Computed values

According to r2SCAN+U, Cs2CrF6 (Fm-3m) has a vibrational entropy S$_{vib}$ at T = 50 K of 54.9 J/(mol K), a vibrational entropy S$_{vib}$ at T = 100 K of 121.5 J/(mol K), a vibrational entropy S$_{vib}$ at T = 200 K of 222.3 J/(mol K), a vibrational entropy S$_{vib}$ at T = 298 K of 295.2 J/(mol K), a vibrational entropy S$_{vib}$ at T = 600 K of 439.2 J/(mol K) and a vibrational entropy S$_{vib}$ at T = 1000 K of 550.8 J/(mol K).
According to r2SCAN+rVV10, trigonal Cl$_{6}$LiNpRb (P$\bar{3}$1c) has a vibrational entropy S$_{vib}$ at T = 50 K of 78.3 J/(mol K), a vibrational entropy S$_{vib}$ at T = 100 K of 165.6 J/(mol K), a vibrational entropy S$_{vib}$ at T = 200 K of 290.7 J/(mol K), a vibrational entropy S$_{vib}$ at T = 298 K of 373.5 J/(mol K), a vibrational entropy S$_{vib}$ at T = 600 K of 525.6 J/(mol K) and a vibrational entropy S$_{vib}$ at T = 1000 K of 639.0 J/(mol K).
According to r2SCAN meta-GGA, ZnTiN2 (Pna21) has a vibrational entropy S$_{vib}$ at T = 50 K of 3.6 J/(mol K), a vibrational entropy S$_{vib}$ at T = 100 K of 16.8 J/(mol K), a vibrational entropy S$_{vib}$ at T = 200 K of 46.0 J/(mol K), a vibrational entropy S$_{vib}$ at T = 298 K of 71.6 J/(mol K), a vibrational entropy S$_{vib}$ at T = 600 K of 130.0 J/(mol K) and a vibrational entropy S$_{vib}$ at T = 1000 K of 178.4 J/(mol K).
According to r2SCAN meta-GGA, monoclinic CrHLaO$_{5}$ (P2$_{1}$/c) has a vibrational entropy S$_{vib}$ at T = 50 K of 15.2 J/(mol K), a vibrational entropy S$_{vib}$ at T = 100 K of 49.6 J/(mol K), a vibrational entropy S$_{vib}$ at T = 200 K of 113.6 J/(mol K), a vibrational entropy S$_{vib}$ at T = 298 K of 164.0 J/(mol K), a vibrational entropy S$_{vib}$ at T = 600 K of 274.4 J/(mol K) and a vibrational entropy S$_{vib}$ at T = 1000 K of 366.4 J/(mol K).
According to r2SCAN meta-GGA, cubic Ca$_{6}$O$_{8}$Zr (Fm$\bar{3}$m) has a vibrational entropy S$_{vib}$ at T = 50 K of 9 J/(mol K), a vibrational entropy S$_{vib}$ at T = 100 K of 54 J/(mol K), a vibrational entropy S$_{vib}$ at T = 200 K of 182 J/(mol K), a vibrational entropy S$_{vib}$ at T = 298 K of 294 J/(mol K), a vibrational entropy S$_{vib}$ at T = 600 K of 528 J/(mol K) and a vibrational entropy S$_{vib}$ at T = 1000 K of 712 J/(mol K).
According to r2SCAN+rVV10, CrMo2Se4S2 (Pc) has a vibrational entropy S$_{vib}$ at T = 50 K of 16.2 J/(mol K), a vibrational entropy S$_{vib}$ at T = 100 K of 64.8 J/(mol K), a vibrational entropy S$_{vib}$ at T = 200 K of 166.5 J/(mol K), a vibrational entropy S$_{vib}$ at T = 298 K of 243.0 J/(mol K), a vibrational entropy S$_{vib}$ at T = 600 K of 390.6 J/(mol K) and a vibrational entropy S$_{vib}$ at T = 1000 K of 503.1 J/(mol K).
At the r2SCAN meta-GGA level, hexagonal Cs$_{3}$F$_{9}$Ga$_{2}$ (P6$_{3}$/mmc) shows a vibrational entropy S$_{vib}$ at T = 50 K of 71 J/(mol K), a vibrational entropy S$_{vib}$ at T = 100 K of 171 J/(mol K), a vibrational entropy S$_{vib}$ at T = 200 K of 330 J/(mol K), a vibrational entropy S$_{vib}$ at T = 298 K of 445 J/(mol K), a vibrational entropy S$_{vib}$ at T = 600 K of 671 J/(mol K) and a vibrational entropy S$_{vib}$ at T = 1000 K of 846 J/(mol K).
At the r2SCAN meta-GGA level, rhombohedral InNaSe$_{2}$ (R$\bar{3}$m) shows a vibrational entropy S$_{vib}$ at T = 50 K of 20.0 J/(mol K), a vibrational entropy S$_{vib}$ at T = 100 K of 60.8 J/(mol K), a vibrational entropy S$_{vib}$ at T = 200 K of 120.0 J/(mol K), a vibrational entropy S$_{vib}$ at T = 298 K of 158.0 J/(mol K), a vibrational entropy S$_{vib}$ at T = 600 K of 226.4 J/(mol K) and a vibrational entropy S$_{vib}$ at T = 1000 K of 277.2 J/(mol K).